crystal; symmetry; functional; shear modulus μ [GPa]; modulus of elasticity in tension [GPa]
popovite (Cu5O10As2); -; r2SCAN+U; 40; 101
Zr3ScC2; #166; r²SCAN; 64; 162